DFT results

compound & symmetry & method & plasma frequency ω_p [eV] & √⟨v_F²⟩ [×10⁵ m/s] & ρλ [×10⁻¹⁶ Ω m²] & ħω_p,min [eV] & maximum Drude plasma frequency [eV] & resistivity–mean free path product along the best axis [×10⁻¹⁶ Ω m²] \\
\hline
TiMo2Se4S2 & P3m1, No. 156 & r²SCAN+rVV10 & 0.66 & 1.27 & 172 & 0.22 & 0.79 & 118 \\